Calculated properties

r²SCAN, quasi-harmonic to first order, at constant pressure, with the electrons' part, if any predicts that CaThNb2O8 (C2) has a heat capacity at constant pressure at 300 K (r2SCAN) of 235 J/(mol K).